Computed values

formula; symmetry; theory; result
GaLa₃N; Pm3̄m; r²SCAN+rVV10; "shear modulus μ 45.7 GPa; E 113 GPa; Poisson's ratio (μ) 0.24; mass density 6.45 g/cm³; bulk modulus of elasticity 72.3 GPa; universal anisotropic index 0.15"
CoSO₄ (cobalt sulfate); Pmn2₁; r²SCAN+U shifted to the HSE06 gap; "a-axis refractive index at 589 nm 1.75; refractive index n_b at 589 nm 1.76; refractive index for 589 nm light polarised parallel to the c-axis 1.77"